Calculations on MgGeN2 (R3m, no. 160) with vdW-DF2 yield a cell volume V (hexagonal axes, Z = 3) of 155.1 Å³.
With MACE-MPA-0 (machine-learned potential), we obtain for Zr8Cr2FePt (C222, no. 21) a cell volume V (24 atoms) of 472.8 Å³ and a volume per atom of 19.70 Å³.
Calculations on Rb3TaO8 (I-42m, no. 121) with DFT (LDA) yield a cell volume V of 368.8 Å³ and a number of atoms in the cell of 24.
Calculations on Ge3Se4 (C2/m, no. 12) with DFT (r2SCAN) yield a cell volume V (14 atoms) of 322.3 Å³ and a volume per atom of 23.02 Å³.